Q: What does HSE06+D3 give for W3O8(SO4) (P1)?
A: The volume is 12.8 Å³/atom.

Task: estimate the DFT-HSE06 result for sodium hydrogen cyanamide (NaCN2H) (Pbcm).
Answer: calculated least direct gap 5.56 eV and calculated band gap with spin-orbit coupling 5.56 eV